Task: estimate the DFT-r2SCAN result for CoNiRu4 (P4/mmm).
Answer: volume 12.5 A^3/atom

Task: estimate the DFT-r2SCAN result for Ca3MoO6 (R-3).
Answer: volume 13.8 A^3/atom